DFT results

Compound & Symmetry & System & Functional & Remark & Surface semilocal EA [eV] & Surface semilocal ionization energy [eV] \\
\hline
(001) Mo2Ni6O17Sb2 surface & #2 & - & r2SCAN+U+rVV10 & - & 6.41 & 8.74 \\
(0001) ordered MoSe0.5S1.5 surface & #156 & - & r2SCAN+rVV10 & from the mean of two unlike faces; about 0.4 eV less on a face of like energy & 4.65 & 5.52 \\
PdAsSe & Pbcn & (100) surface & r2SCAN+rVV10 & - & 4.92 & 5.47 \\
(20-1) dibismuth trisulfate surface & #15 & - & r2SCAN+rVV10 & - & 3.48 & 8.49 \\